Calculated properties

Task: estimate the r²SCAN result for NbRh3 (space group P63/mmc).
Answer: hull distance 15 meV atom⁻¹, energy of cohesion 6.25 eV/atom, electronic DOS g(E<sub>F</sub>) 0.60 per eV per atom, unenhanced Sommerfeld coefficient γ 5.68 mJ/(mol K²) and ρ 11.54 g/cm3

Q: What does r²SCAN give for La<sub>3</sub>ZnGe<sub>2</sub> (space group Pnma)?
A: The hull distance is 54 meV atom⁻¹, the energy of cohesion is 4.29 eV/atom, the electronic DOS g(E<sub>F</sub>) is 0.48 per eV per atom, the unenhanced Sommerfeld coefficient γ is 6.78 mJ/(mol K²) and the ρ is 6.36 g/cm3.

Q: What does r²SCAN give for Rb<sub>5</sub>Au<sub>4</sub> (space group P2<sub>1</sub>/c)?
A: The hull distance is 0.0 meV atom⁻¹, the energy of cohesion is 2.24 eV/atom, the electronic DOS g(E<sub>F</sub>) is 0.50 per eV per atom, the unenhanced Sommerfeld coefficient γ is 10.53 mJ/(mol K²), the ρ is 5.79 g/cm3 and the DFT+SOC formation energy is -0.260 eV/atom.

Q: What does r²SCAN give for FeNi<sub>3</sub>Cu (space group P2<sub>1</sub>/m)?
A: The hull distance is 96 meV atom⁻¹, the energy of cohesion is 4.51 eV/atom, the electronic DOS g(E<sub>F</sub>) is 0.96 per eV per atom, the unenhanced Sommerfeld coefficient γ is 11.35 mJ/(mol K²) and the ρ is 8.97 g/cm3.

Q: What does r²SCAN give for PdPtAgSn (space group F-43m)?
A: The hull distance is 62 meV atom⁻¹, the energy of cohesion is 4.31 eV/atom, the electronic DOS g(E<sub>F</sub>) is 0.37 per eV per atom, the unenhanced Sommerfeld coefficient γ is 3.48 mJ/(mol K²), the ρ is 13.04 g/cm3 and the DFT+SOC formation energy is -0.305 eV/atom.

Q: What does r²SCAN give for SrCa<sub>3</sub>Co (space group P2<sub>1</sub>/m)?
A: The hull distance is 103 meV atom⁻¹, the energy of cohesion is 2.45 eV/atom, the electronic DOS g(E<sub>F</sub>) is 0.71 per eV per atom, the unenhanced Sommerfeld coefficient γ is 8.30 mJ/(mol K²) and the ρ is 2.30 g/cm3.

Q: What does r²SCAN give for Ba<sub>5</sub>MgIn<sub>4</sub> (space group P4/mmm)?
A: The hull distance is 71 meV atom⁻¹, the energy of cohesion is 2.58 eV/atom, the electronic DOS g(E<sub>F</sub>) is 0.76 per eV per atom, the unenhanced Sommerfeld coefficient γ is 17.8 mJ/(mol K²) and the ρ is 4.93 g/cm3.

Task: estimate the r²SCAN result for tetragonal Al2 Au2 Nd1 (space group P4/nmm, No. 129) (remark: 4f levels left out).
Answer: hull distance 0.0 meV atom⁻¹, electronic DOS g(E<sub>F</sub>) 0.46 per eV per atom, unenhanced Sommerfeld coefficient γ 5.40 mJ/(mol K²), ρ 9.75 g/cm3 and DFT+SOC formation energy -0.824 eV/atom

Q: What does r²SCAN give for Sr3Ga3Si (space group C2/m)?
A: The hull distance is 104 meV atom⁻¹, the energy of cohesion is 3.12 eV/atom, the electronic DOS g(E<sub>F</sub>) is 0.44 per eV per atom, the unenhanced Sommerfeld coefficient γ is 7.28 mJ/(mol K²) and the ρ is 4.36 g/cm3.

Task: estimate the r²SCAN result for La<sub>6</sub>CO<sub>3</sub>N<sub>2</sub> (space group C2/m).
Answer: hull distance 12 meV atom⁻¹, energy of cohesion 6.25 eV/atom, electronic DOS g(E<sub>F</sub>) 0.23 per eV per atom, unenhanced Sommerfeld coefficient γ 6.6 mJ/(mol K²) and ρ 6.99 g/cm3

Task: estimate the r²SCAN result for Y<sub>3</sub>Al (space group P6<sub>3</sub>/mmc).
Answer: hull distance 43 meV atom⁻¹, energy of cohesion 4.20 eV/atom, electronic DOS g(E<sub>F</sub>) 0.92 per eV per atom, unenhanced Sommerfeld coefficient γ 8.68 mJ/(mol K²) and ρ 4.42 g/cm3

Q: What does r²SCAN give for Mn5Ga6 (space group C2/m)?
A: The hull distance is 40 meV atom⁻¹, the energy of cohesion is 3.20 eV/atom, the electronic DOS g(E<sub>F</sub>) is 0.47 per eV per atom, the unenhanced Sommerfeld coefficient γ is 12.3 mJ/(mol K²) and the ρ is 6.96 g/cm3.

Q: What does r²SCAN give for SrPd<sub>2</sub>InGa (space group P4/nmm)?
A: The hull distance is 20 meV atom⁻¹, the energy of cohesion is 3.79 eV/atom, the electronic DOS g(E<sub>F</sub>) is 0.48 per eV per atom, the unenhanced Sommerfeld coefficient γ is 5.70 mJ/(mol K²) and the ρ is 7.51 g/cm3.

Task: estimate the r²SCAN result for ScAg3In (space group Cmcm).
Answer: hull distance 33 meV atom⁻¹, energy of cohesion 3.24 eV/atom, electronic DOS g(E<sub>F</sub>) 0.27 per eV per atom, unenhanced Sommerfeld coefficient γ 3.15 mJ/(mol K²) and ρ 8.57 g/cm3

Q: What does r²SCAN give for Mg<sub>3</sub>Au<sub>3</sub>Al<sub>2</sub> (space group P6<sub>3</sub>/mcm)?
A: The hull distance is 29 meV atom⁻¹, the energy of cohesion is 3.34 eV/atom, the electronic DOS g(E<sub>F</sub>) is 0.30 per eV per atom, the unenhanced Sommerfeld coefficient γ is 5.76 mJ/(mol K²), the ρ is 8.37 g/cm3 and the DFT+SOC formation energy is -0.535 eV/atom.

Task: estimate the r²SCAN result for Nb<sub>2</sub>GaAl (space group P2<sub>1</sub>/m).
Answer: hull distance 80 meV atom⁻¹, energy of cohesion 5.20 eV/atom, electronic DOS g(E<sub>F</sub>) 0.25 per eV per atom, unenhanced Sommerfeld coefficient γ 2.40 mJ/(mol K²) and ρ 7.05 g/cm3

Task: estimate the r²SCAN result for VPd<sub>15</sub>Sn<sub>4</sub> (space group P4/mmm).
Answer: hull distance 1 meV atom⁻¹, energy of cohesion 4.42 eV/atom, electronic DOS g(E<sub>F</sub>) 0.21 per eV per atom, unenhanced Sommerfeld coefficient γ 10.0 mJ/(mol K²), ρ 11.2 g/cm3 and DFT+SOC formation energy -0.450 eV/atom

Task: estimate the r²SCAN result for Hf<sub>3</sub>CoRhCuAl<sub>3</sub> (space group P-6).
Answer: hull distance 2 meV atom⁻¹, energy of cohesion 5.52 eV/atom, electronic DOS g(E<sub>F</sub>) 0.22 per eV per atom, unenhanced Sommerfeld coefficient γ 4.68 mJ/(mol K²), ρ 9.67 g/cm3 and DFT+SOC formation energy -0.638 eV/atom

Q: What does r²SCAN give for WMnCo2 (space group Fm-3m)?
A: The hull distance is 42 meV atom⁻¹, the energy of cohesion is 5.23 eV/atom, the electronic DOS g(E<sub>F</sub>) is 0.27 per eV per atom, the unenhanced Sommerfeld coefficient γ is 2.52 mJ/(mol K²), the ρ is 11.69 g/cm3 and the DFT+SOC formation energy is -0.062 eV/atom.

Q: What does r²SCAN give for Y<sub>2</sub>FeIrAl<sub>4</sub> (space group Amm2)?
A: The hull distance is 87 meV atom⁻¹, the energy of cohesion is 4.92 eV/atom, the electronic DOS g(E<sub>F</sub>) is 0.60 per eV per atom, the unenhanced Sommerfeld coefficient γ is 11.36 mJ/(mol K²), the ρ is 5.92 g/cm3 and the DFT+SOC formation energy is -0.621 eV/atom.

Task: estimate the r²SCAN result for VFe<sub>4</sub> (space group I4/m).
Answer: hull distance 9 meV atom⁻¹, energy of cohesion 4.76 eV/atom, electronic DOS g(E<sub>F</sub>) 0.43 per eV per atom, unenhanced Sommerfeld coefficient γ 5.05 mJ/(mol K²) and ρ 7.62 g/cm3

Task: estimate the r²SCAN result for GdCu<sub>4</sub>Al<sub>8</sub> (space group I4/mmm).
Answer: hull distance 0.0 meV atom⁻¹, energy of cohesion 4.06 eV/atom, electronic DOS g(E<sub>F</sub>) 0.25 per eV per atom, unenhanced Sommerfeld coefficient γ 7.8 mJ/(mol K²) and ρ 5.34 g/cm3

Task: estimate the r²SCAN result for Zr3Ir2Cu (space group Cmmm).
Answer: hull distance 96 meV atom⁻¹, energy of cohesion 6.52 eV/atom, electronic DOS g(E<sub>F</sub>) 0.63 per eV per atom, unenhanced Sommerfeld coefficient γ 8.88 mJ/(mol K²), ρ 11.3 g/cm3 and DFT+SOC formation energy -0.650 eV/atom

Q: What does r²SCAN give for Pd<sub>2</sub>Cu<sub>3</sub>Au (space group P4/mmm)?
A: The hull distance is 15 meV atom⁻¹, the energy of cohesion is 4.01 eV/atom, the electronic DOS g(E<sub>F</sub>) is 0.25 per eV per atom, the unenhanced Sommerfeld coefficient γ is 3.48 mJ/(mol K²), the ρ is 12.2 g/cm3 and the DFT+SOC formation energy is -0.128 eV/atom.

Task: estimate the r2SCAN+rVV10 result for MnTeS4 (space group P2/m).
Answer: hull distance 88 meV atom⁻¹, energy of cohesion 3.36 eV/atom, electronic DOS g(E<sub>F</sub>) 0.05 per eV per atom, unenhanced Sommerfeld coefficient γ 0.66 mJ/(mol K²), ρ 4.05 g/cm3 and DFT+SOC formation energy -0.305 eV/atom

Task: estimate the r²SCAN result for LaPd<sub>2</sub>Zn<sub>2</sub> (space group C2/m).
Answer: hull distance 52 meV atom⁻¹, energy of cohesion 3.66 eV/atom, electronic DOS g(E<sub>F</sub>) 0.53 per eV per atom, unenhanced Sommerfeld coefficient γ 6.25 mJ/(mol K²) and ρ 8.25 g/cm3

Task: estimate the r2SCAN+rVV10 result for AgPSe<sub>3</sub> (space group P2<sub>1</sub>/c).
Answer: hull distance 53 meV atom⁻¹, energy of cohesion 3.03 eV/atom, electronic DOS g(E<sub>F</sub>) 0.19 per eV per atom, unenhanced Sommerfeld coefficient γ 2.25 mJ/(mol K²) and ρ 5.32 g/cm3

Task: estimate the r²SCAN result for MgZn2Ga3 (space group R-3m).
Answer: hull distance 95 meV atom⁻¹, energy of cohesion 2.18 eV/atom, electronic DOS g(E<sub>F</sub>) 0.31 per eV per atom, unenhanced Sommerfeld coefficient γ 4.38 mJ/(mol K²) and ρ 5.80 g/cm3

Task: estimate the r²SCAN result for Y<sub>3</sub>Mg<sub>3</sub>Cu<sub>2</sub>Au (space group P-62m).
Answer: hull distance 20 meV atom⁻¹, energy of cohesion 3.56 eV/atom, electronic DOS g(E<sub>F</sub>) 0.80 per eV per atom, unenhanced Sommerfeld coefficient γ 17.01 mJ/(mol K²), ρ 5.60 g/cm3 and DFT+SOC formation energy -0.376 eV/atom

Task: estimate the r²SCAN result for Mg<sub>2</sub>AuGa<sub>2</sub> (space group C2/m).
Answer: hull distance 26 meV atom⁻¹, energy of cohesion 2.82 eV/atom, electronic DOS g(E<sub>F</sub>) 0.29 per eV per atom, unenhanced Sommerfeld coefficient γ 3.45 mJ/(mol K²), ρ 6.73 g/cm3 and DFT+SOC formation energy -0.330 eV/atom

Q: What does r²SCAN give for Nb<sub>3</sub>CoN (space group Cmcm)?
A: The hull distance is 52 meV atom⁻¹, the energy of cohesion is 6.39 eV/atom, the electronic DOS g(E<sub>F</sub>) is 0.72 per eV per atom, the unenhanced Sommerfeld coefficient γ is 8.50 mJ/(mol K²) and the ρ is 8.39 g/cm3.

Task: estimate the r²SCAN result for LaSc<sub>3</sub>Au<sub>2</sub> (space group Pmc2<sub>1</sub>).
Answer: hull distance 62 meV atom⁻¹, energy of cohesion 4.45 eV/atom, electronic DOS g(E<sub>F</sub>) 0.84 per eV per atom, unenhanced Sommerfeld coefficient γ 11.94 mJ/(mol K²), ρ 7.83 g/cm3 and DFT+SOC formation energy -0.680 eV/atom